We ran r²SCAN on tetragonal CaNi2SiP [I4mm] and found that its net magnetic moment is 0.00 μB per formula unit.